MACE-MPA-0 (machine-learned potential) gives C3Si2 (R3m) (-3% biaxial strain in the (11-20) plane, other dimensions held) an elastic strain energy of 30.60 meV/atom and an average of the two in-plane principal stresses (tension taken as positive) of -17.77 GPa.

PET-OMAD-S (machine-learned potential) predicts that cubic Bi$_3$La$_4$Sb (Pm$\bar{3}$m) has a cell volume per atom of 35.5 A^3/atom.

GGA-PBEsol predicts that tetragonal Ba$_3$Nb$_4$O$_{12}$ (P4/mmm) has a ΔH$_f$ of -2.94 eV per atom.

RPBE gives rhombohedral Hf$_2$Ni$_3$S$_2$ (R$\bar{3}$m) a DOS within ~0.2 eV of E$_F$ of 0.659 states/eV per atom.